Calculated properties

crystal & space group & theory & formation enthalpy [eV per atom] \\
\hline
monoclinic Ga$_4$PN$_2$Sb & Pm, #6 & r²SCAN+SOC & -0.2 \\